DFT results

rhombohedral Zn13Al2 [R-3m], neutral missing Zn atom (9-fold site), 30-site supercell / r2SCAN / mean outward shift of the defect site's first shell of neighbours -0.081 Å / largest shift of a host atom 1.395 Å